Calculated properties

## amorphous Se73Ge27
r2SCAN with HSE06's shift results
remark: a learned potential made the glass
refractive index n at λ = 1550 nm: 2.395

## BaSrRhO3 [C2/m]
HSE06 results
calculated bandgap Eg for a single spin orientation: 2.73 eV

## Nb3As [P42/n]
r2SCAN results
lightness (L*): 80
CIE a*: 0.00
CIE b*: 2
chroma C*: 2

## BaSrZr2O6 [Imm2]
MS2 results
me*: 0.64 m0